Calculated properties

| crystal | space group | method | remark | result |
|---|---|---|---|---|
| SiC | P63/mmc, hexagonal | LDA | - | unit-cell volume 32.44 Å³; number of atoms in the cell 4 |
| SrFeOsO6 | P312, trigonal | LDA+U | doubtful | unit-cell volume 118.6 Å³; number of atoms in the cell 9; volume per atom 13.17 Å³ |
| Ru3PtGeSi3 | P4mm, tetragonal | HSE06 | - | unit-cell volume (8 atoms) 104.1 Å³; volume per atom 13.01 Å³ |
| Si3C | P3m1, trigonal | SOGGA | - | unit-cell volume (12 atoms) 170.5 Å³; volume per atom 14.21 Å³ |
| Hf2ZrN4 | Fd-3m | r²SCANh | - | unit-cell volume (Z = 8) 744.2 Å³ |
| hexagonal diamond Si | - | r²SCAN | - | unit-cell volume 80.47 Å³; number of atoms in the cell 4; volume per atom 20.12 Å³ |
| InBN2 | P3m1 | revPBE | - | unit-cell volume (4 atoms) 43.70 Å³ |
| Mg2TiWN4 | I-4m2, tetragonal | r²SCAN | - | unit-cell volume (Z = 2) 154.1 Å³; volume per atom 9.630 Å³ |
| Cs2KMn3F9 | R3m | PBE+U | - | unit-cell volume (hexagonal axes) 826.7 Å³; number of formula units Z 3 |
| L12 ScAl3 | Pm-3m | optB88-vdW | - | unit-cell volume (4 atoms) 69.26 Å³; volume per atom 17.32 Å³ |
| Ni8RhGa | Cmmm, orthorhombic | PBEsol | - | unit-cell volume 220.6 Å³; number of atoms in the cell 20 |
| GdVO4 | P4/nbm, tetragonal | r²SCAN | - | unit-cell volume (Z = 2) 144.9 Å³ |
| vacancy-ordered double perovskite Rb2TeBr6 | - | LDA | - | unit-cell volume 1135 Å³; number of formula units Z 4 |
| NaSmS2 | P4/mmm, tetragonal | PBE | - | unit-cell volume (Z = 1) 93.53 Å³ |
| BaPtSn | P213, cubic | r²SCAN | - | unit-cell volume 365.4 Å³; number of atoms in the cell 12 |
| TaGeSi | P4/nmm, tetragonal | r²SCAN | - | unit-cell volume (6 atoms) 96.36 Å³ |
| Sc5S7 | C2/m, monoclinic | r²SCAN | - | unit-cell volume 463.0 Å³; number of atoms in the cell 24 |
| Li4Cl3F | Pm-3m, cubic | PBE | - | unit-cell volume 121.7 Å³; number of atoms in the cell 8; volume per atom 15.21 Å³ |
| MgAs2O4 | C2/m | r²SCAN | doubtful: two programs disagree under PBEsol | unit-cell volume (Z = 2) 210.6 Å³ |
| Au5Sn2 | P4/mmm | r²SCAN+SOC | - | unit-cell volume 141.4 Å³; number of formula units Z 1 |
| hcp Pd | - | PBE | - | unit-cell volume 30.75 Å³; number of atoms in the cell 2 |
| CuMgZnAlS4 | I-4 | PBEsol | - | unit-cell volume (16 atoms) 310.5 Å³; volume per atom 19.41 Å³ |
| ThGeBi | I4/mmm | r²SCAN+rVV10 | - | unit-cell volume 333.5 Å³; number of formula units Z 4 |
| SiSn | R-3m, rhombohedral | PBEsol | - | unit-cell volume (hexagonal axes) 320.0 Å³; number of formula units Z 6 |